First-principles data

Task: estimate the r²SCAN+rVV10 and r²SCAN result for TlPrTe2 (space group R-3m).
Answer: frequency of the strongest IR mode 104 cm^-1, IIR of the strongest band 588 km/mol, total IR intensity 835 km/mol and highest polar longitudinal optical phonon frequency 160 cm^-1